Calculations on Ni10Au2InCo3 (Pmmm) with r2SCAN yield a volume of 12.2 A^3/atom.
Calculations on B-type Sc2O3 (C2/m) with r2SCAN yield an elastic stiffness constant C$_{46}$ of 14.4 GPa.
With r²SCAN shifted to the HSE06 gap, we obtain for EuMnOS (P6$_{3}$mc) a computed absorption edge offset above E$_{g}$ of 0.08 eV, a threshold energy for direct absorption of 10 per micrometer of 1.84 eV, a direct optical absorption coefficient α at λ = 589 nm of 39 per μm and an ideal solar cell efficiency for a 0.5 μm thick absorber with direct absorption only of 26.6 %.
Calculations on Dy replacing Li (Dy$_\text{Li}$) in lithium hexachloroniobate (LiNbCl$_{6}$) (R$\bar{3}$) with r²SCAN+rVV10 with HSE06 band edges (remark: further charges may be stable; The perfect crystal gains by a distortion that a defect or a carrier set off in another calculation, so it is probably unstable at 0 K, and these numbers are for the undistorted form) yield a photoluminescence linewidth at 300 K for recombination of a valence-band hole with the defect in charge state +1 of 0.41 eV.
With PET-OMAD-S (machine-learned potential), we obtain for La$_{2}$YSn (P4/mmm) an arithmetic mean of the Voigt and Reuss shear moduli of 27.66 GPa, a polycrystalline Young's modulus (Hill) of 69.89 GPa, an elastic stiffness constant C$_{11}$ of 76.96 GPa, an elastic stiffness constant C$_{12}$ of 29.40 GPa, an elastic stiffness constant C$_{13}$ of 37.31 GPa and an elastic stiffness constant C$_{33}$ of 82.36 GPa.
Calculations on Y$_{6}$CTe$_{3}$Se$_{2}$ (C2/m) with r²SCAN+rVV10 yield a wavelength at the reflectance minimum of 580 nm and a reflectance at the dip of 22 %.
With r2SCAN, we obtain for NaSi (C2/c) an elastic stiffness constant C$_{46}$ of 2.1 GPa.
With PBEsol, we obtain for Pb$_{5}$Si$_{3}$ (Amm2) a volume of 31.7 A^3/atom.
With r2SCAN, we obtain for RbCu3S2 (C2/m) a F$_{vib}$ including zero-point energy at 50 K of 26 meV per atom, a F$_{vib}$ including zero-point energy at 100 K of 20 meV per atom, a F$_{vib}$ including zero-point energy at 200 K of -4 meV per atom, a F$_{vib}$ including zero-point energy at 298 K of -40 meV per atom, a F$_{vib}$ including zero-point energy at 600 K of -191 meV per atom and a F$_{vib}$ including zero-point energy at 1000 K of -452 meV per atom.
With r2SCAN, we obtain for Au$_{5}$Zn$_{3}$ (P4/mmm) an average Bader charge of Au of -0.40 e and an average Bader charge of Zn of 0.67 e.
Calculations on Y$_{9}$Mg$_{5}$Ni$_{4}$ (P4/mmm) with r2SCAN (remark: metallic, and in good metals electrons carry most of the heat) yield a B/G of 2.33, a longitudinal elastic wave velocity (v$_{l}$) of 4.39 km s⁻¹, a speed of sound (transverse waves) of 2.29 km s⁻¹, a mean sound velocity v$_{m}$ of 2.56 km s⁻¹, a Debye temperature (Θ$_{D}$) of 264 K and a theoretical minimum κ$_{L}$ of 0.60 W/m·K.
Calculations on AgZn2InTe4 (I-42m) with HSE06 with spin–orbit coupling yield an undoped Seebeck coefficient at 900 K in the density-of-states scattering model of -718 μV/K.
With r²SCAN+rVV10, we obtain for La$_{10}$Sb$_{3}$Te$_{3}$ (P$\bar{6}$2m) a V$_{zz}$ at the Sb nucleus of 4.76 ×10²¹ V/m², a quadrupole asymmetry parameter for antimony of 0.75, an absolute value of eQV_zz/h at the antimony nucleus of 62.6 MHz, a highest pure quadrupole resonance frequency of antimony of 17.2 MHz, a V$_{zz}$ at the Te nucleus of 2.09 ×10²¹ V/m² and a quadrupole asymmetry parameter for tellurium of 0.63.
Calculations on Fe3ZnSb12 (R-3) with r2SCAN yield a Fe 3d partial density of states at the Fermi level per eV per Fe atom of 0.70, a Zn 3d partial density of states at the Fermi level per eV per Zn atom of 0.040, a Sb 5s partial density of states at the Fermi level per eV per Sb atom of 0.028 and a Sb 5p partial density of states at the Fermi level per eV per Sb atom of 0.26.
Calculations on Sr$_{3}$GeO (100) with a GaAs (110) overlayer with r²SCAN+rVV10 yield a work of interfacial separation of 1.21 J/m^2, a shortest nearest-neighbor distance across the interface of 2.32 Å and an interface dipole potential step ΔV of 2.46 eV.
Calculations on ScZrPdIn (P4mm) with r2SCAN yield an In 5s PDOS per atom integrated over occupied states of 1.1, an E$_{F}$-referenced center of mass of the occupied In 5s partial DOS of -6.00 eV, an In 5p PDOS per atom integrated over occupied states of 2.4 and an E$_{F}$-referenced center of mass of the occupied In 5p partial DOS of -2.63 eV.
With r²SCAN+rVV10 shifted to the HSE06 gap, we obtain for diarsenic pentasulfide (As$_{2}$S$_{5}$) (C2/c) a computed absorption edge offset above E$_{g}$ of 0.11 eV, a threshold energy for direct absorption of 10 per micrometer of 2.42 eV, a direct optical absorption coefficient α at λ = 589 nm of 0.00 per μm and an ideal solar cell efficiency for a 0.5 μm thick absorber with direct absorption only of 15.6 %.
With r²SCAN+rVV10, we obtain for Sr$_{2}$ZnBiSb (Cmc2$_{1}$) a V$_{zz}$ at the Zn nucleus of 1.59 ×10²¹ V/m², a quadrupole asymmetry parameter for zinc of 0.77, an absolute value of eQV_zz/h at the zinc nucleus of 4.69 MHz, a highest pure quadrupole resonance frequency of zinc of 1.29 MHz, a V$_{zz}$ at the Bi nucleus of -38.9 ×10²¹ V/m² and a quadrupole asymmetry parameter for bismuth of 0.57.
Calculations on ScVPd$_{6}$ (P4/mmm) with r2SCAN yield a Sc 3d PDOS per atom integrated over occupied states of 1.7, an E$_{F}$-referenced center of mass of the occupied Sc 3d partial DOS of -2.73 eV, a V 3d PDOS per atom integrated over occupied states of 3.6, an E$_{F}$-referenced center of mass of the occupied V 3d partial DOS of -2.01 eV, a Pd 4d PDOS per atom integrated over occupied states of 9.3 and an E$_{F}$-referenced center of mass of the occupied Pd 4d partial DOS of -2.96 eV.
Calculations on Ho5Ge3C (P63/mcm) with r2SCAN yield a ħω_p (intraband, unscreened) of 1.97 eV, a smallest principal value of unscreened ħω_p of 1.16 eV, an energy of the lowest-lying plasmon of 15.56 eV, a solar absorptance at zero transmittance of 53 %, a visible light transmission (VLT) through a 10 nm film of 30 % and a spectral width of the indefinite-permittivity range of 0.00 eV.
With EAM (force field), we obtain for Ni$_{4}$Ag$_{5}$ (I4/mmm) a K$_{0}$ of 117 GPa.
With PET-MAD-S 1.6+D3(BJ) (machine-learned potential), we obtain for Ga$_{5}$PAs$_{3}$Sb (Imm2) an elastic Debye temperature θ$_{D}$ of 322.3 K.
With r2SCAN, we obtain for TiMoSeTe$_{3}$ (C2/m) an average DOS within approximately ±0.4 eV of the Fermi level of 0.587 states/eV per atom.
With r²SCAN+rVV10 shifted to the HSE06 gap, we obtain for La$_{2}$AuInTe$_{5}$ (Cmc2$_{1}$) a computed absorption edge offset above E$_{g}$ of 0.16 eV, a threshold energy for direct absorption of 10 per micrometer of 1.66 eV, a direct optical absorption coefficient α at λ = 589 nm of 23 per μm and an ideal solar cell efficiency for a 0.5 μm thick absorber with direct absorption only of 22.8 %.